Calculated properties

We ran DFT-PBEsol on ZrO$_2$ in Pbcn, #60 (remark: doubtful: it relaxed to a cell whose proportions differ from the given one's by over 8%) and found that its unit cell volume (Z = 4) is 134.6 Å³.
When CoIr$_2$S$_5$ in Pmn2$_1$, #31 is calculated with r²SCAN+rVV10, the unit cell volume (32 atoms) is 526.1 Å³.